DFT results

VMo2Si3C6 (P3m1), +1% uniaxial strain along [1-100] | DFT-r2SCAN | average lateral strain -0.255 %
AgCu (No. 166), +1.5% uniaxial strain along [0001] | DFT-r2SCAN | average lateral strain -0.402 %
Au4Si (No. 121), -1.5% uniaxial strain along [110] | DFT-r2SCAN | average lateral strain 0.656 %
AcScTeO6 (No. 149), +2% uniaxial strain along [0001] | DFT-HSE06 | average lateral strain -0.477 %
Hg5Se4Te (No. 160), -1.2% uniaxial strain along [0001] | DFT-r2SCAN | average lateral strain 0.373 %
2H-WSe2 (P63/mmc), -2% uniaxial strain along [0001] | r²SCAN+D3(BJ) | average lateral strain 0.109 %
SrCaPt3Zn (R3m), -0.75% uniaxial strain along [1-100] | DFT-r2SCAN | average lateral strain 0.213 %
wurtzite MgSe (P63mc), +2.25% uniaxial strain along [1-100] | DFT-r2SCAN | average lateral strain -0.769 %
Eu2O2Se (No. 164), -1% uniaxial strain along [11-20] | DFT-PBEsol | average lateral strain 0.343 %
ZrMo2O8 (P-3m1), +2% uniaxial strain along [11-20] | rev-vdW-DF2 (remark: doubtful: the cells may differ in a second way, such as a distortion that only some of them made, so their differences needn't come from the stated change) | average lateral strain -4.654 %